{"compound": "Sr2PdPtP2", "space_group": "Imm2", "method": "PBEsol, quasi-harmonic to first order, at constant pressure", "PBEsol specific heat at constant pressure at 300 K [J/(mol K)]": 145.8}
{"compound": "cubic double perovskite barium zinc tungstate (Ba2ZnWO6)", "method": "PBEsol, quasi-harmonic to first order, at constant pressure", "PBEsol specific heat at constant pressure at 300 K [J/(mol K)]": 209}
{"compound": "Ba1 Hg1 Li2 Sb2", "space_group": "P3m1", "method": "PBEsol, quasi-harmonic to first order, at constant pressure, with the electrons' part, if any", "PBEsol specific heat at constant pressure at 300 K [J/(mol K)]": 147.0}
{"compound": "TaH2", "space_group": "Fm-3m", "method": "PBEsol, quasi-harmonic to first order, at constant pressure", "PBEsol specific heat at constant pressure at 300 K [J/(mol K)]": 30.0}
{"compound": "Ag2 Al1", "space_group": "Pnma", "method": "PBEsol, quasi-harmonic to first order, at constant pressure, with the electrons' part, if any", "PBEsol specific heat at constant pressure at 300 K [J/(mol K)]": 75.0, "observed": "Ag2 Al1 (P63/mmc): heat capacity = 75.3 J/(mol K) (298 K)"}
{"compound": "LuMoC2", "space_group": "Pnma", "method": "PBEsol, quasi-harmonic to first order, at constant pressure, with the electrons' part, if any", "PBEsol specific heat at constant pressure at 300 K [J/(mol K)]": 77.2}
{"compound": "zinc-blende BP", "space_group": "F-43m", "method": "PBEsol, quasi-harmonic to first order, at constant pressure", "PBEsol specific heat at constant pressure at 300 K [J/(mol K)]": 29.6, "observed": "heat capacity = 29.6 J/(mol K) (300 K)"}
{"compound": "Ga12 Lu4 Pd1", "space_group": "Im-3m", "method": "PBEsol, quasi-harmonic to first order, at constant pressure, with the electrons' part, if any", "PBEsol specific heat at constant pressure at 300 K [J/(mol K)]": 422}
{"compound": "Ag6 Cd1 Zn1", "space_group": "Fm-3m", "method": "PBEsol, quasi-harmonic to first order, at constant pressure", "PBEsol specific heat at constant pressure at 300 K [J/(mol K)]": 205.6}
{"compound": "Ni3 P10 Si7", "space_group": "C2", "method": "PBEsol, quasi-harmonic to first order, at constant pressure, with the electrons' part, if any", "PBEsol specific heat at constant pressure at 300 K [J/(mol K)]": 412}
{"compound": "Ag1 Zn5", "space_group": "Cmmm", "method": "PBEsol, quasi-harmonic to first order, at constant pressure, with the electrons' part, if any", "PBEsol specific heat at constant pressure at 300 K [J/(mol K)]": 156.0}
{"compound": "B8 Lu1 Rh8 Th1", "space_group": "P-4m2", "method": "PBEsol, quasi-harmonic to first order, at constant pressure, with the electrons' part, if any", "PBEsol specific heat at constant pressure at 300 K [J/(mol K)]": 380}
{"compound": "N1 Pb1 Pr2", "space_group": "P63/mmc", "method": "PBEsol, quasi-harmonic to first order, at constant pressure", "PBEsol specific heat at constant pressure at 300 K [J/(mol K)]": 95.2}
{"compound": "Ti2ZnC", "space_group": "P63/mmc", "method": "PBEsol, quasi-harmonic to first order, at constant pressure", "PBEsol specific heat at constant pressure at 300 K [J/(mol K)]": 83.2}
{"compound": "Ge2 Pd2 Y1", "space_group": "I4/mmm", "method": "PBEsol, quasi-harmonic to first order, at constant pressure, with the electrons' part, if any", "PBEsol specific heat at constant pressure at 300 K [J/(mol K)]": 123.5}
{"compound": "Al5 Mo1", "space_group": "P6322", "method": "PBEsol, quasi-harmonic to first order, at constant pressure, with the electrons' part, if any", "PBEsol specific heat at constant pressure at 300 K [J/(mol K)]": 134.4}
{"compound": "Ru1 Si1 Y1", "space_group": "Pnma", "method": "PBEsol, quasi-harmonic to first order, at constant pressure, with the electrons' part, if any", "PBEsol specific heat at constant pressure at 300 K [J/(mol K)]": 71.1}
{"compound": "Bi1 Cd1 Na1", "space_group": "F-43m", "method": "PBEsol, quasi-harmonic to first order, at constant pressure, with the electrons' part, if any", "PBEsol specific heat at constant pressure at 300 K [J/(mol K)]": 75.6}
{"compound": "PrPd2Hg4Tl3", "space_group": "I4/mmm", "method": "PBEsol, quasi-harmonic to first order, at constant pressure, with the electrons' part, if any", "PBEsol specific heat at constant pressure at 300 K [J/(mol K)]": 257}
{"compound": "zinc-blende MgSe", "space_group": "F-43m", "method": "PBEsol, quasi-harmonic to first order, at constant pressure, with the electrons' part, if any", "PBEsol specific heat at constant pressure at 300 K [J/(mol K)]": 46.2, "observed": "MgSe (rock salt, Fm-3m): heat capacity = 47.98 J/(mol K) (298 K)"}
{"compound": "LuPa2Sc2Pt5", "space_group": "Cmcm", "method": "PBEsol, quasi-harmonic to first order, at constant pressure, with the electrons' part, if any", "PBEsol specific heat at constant pressure at 300 K [J/(mol K)]": 253}
{"compound": "Ca3 Ga5 Zn6", "space_group": "Immm", "method": "PBEsol, quasi-harmonic to first order, at constant pressure, with the electrons' part, if any", "PBEsol specific heat at constant pressure at 300 K [J/(mol K)]": 350}
{"compound": "B6 Lu2 Ni3", "space_group": "Cmmm", "method": "PBEsol, quasi-harmonic to first order, at constant pressure, with the electrons' part, if any", "PBEsol specific heat at constant pressure at 300 K [J/(mol K)]": 205}
{"compound": "Heusler LuNi2Sn", "space_group": "Fm-3m", "method": "PBEsol, quasi-harmonic to first order, at constant pressure, with the electrons' part, if any", "PBEsol specific heat at constant pressure at 300 K [J/(mol K)]": 101.6}